Calculated properties

Formula	Space group	Theory	Result
trigonal BaAl2C2	P-3m1, #164	PET-MAD-S 1.6 (machine-learned potential)	cell volume V 76.56 Å³; number of formula units Z 1
hexagonal Cs3As	P63cm, #185	rVV10	volume of the conventional unit cell (Z = 6) 1139 Å³
orthorhombic CoNi3	Cmmm, #65	MEAM (force field)	volume of the conventional unit cell (Z = 2) 87.82 Å³
Ca3Nb2O8	R-3m	HSE06 hybrid DFT	cell volume (hexagonal axes, Z = 3) 566.6 Å³
PtIr2Si2	P-3m1	PET-OMat-S (machine-learned potential)	cell volume (5 atoms) 74.50 Å³
rhombohedral WTe2	R3m, #160	optB88-vdW	volume of the unit cell (hexagonal axes) 243.6 Å³; number of formula units Z 3
tetragonal V4Co5Sb5	I-4, #82	r2SCAN meta-GGA	volume of the conventional unit cell 468.3 Å³; number of formula units Z 2
LaMgGa	P63/mmc	HSE06 hybrid DFT	unit cell volume (Z = 2) 156.1 Å³; volume per atom 26.02 Å³
B3 MgTe	-	DFT (PBEsol)	unit cell volume (Z = 4) 266.8 Å³
triclinic Co3IrSb4P4	P1, #1	r2SCAN meta-GGA	cell volume V 202.9 Å³; number of atoms in the cell 12; volume per atom 16.91 Å³
tetragonal Lu2AuO2	I4/mmm, #139	OFR2	cell volume V (Z = 2) 162.3 Å³; volume per atom 16.23 Å³
triclinic C16H8F4I2N2O2	P-1, #2	r2SCAN+D4	volume of the unit cell 430.8 Å³; number of atoms in the cell 34; volume per atom 12.67 Å³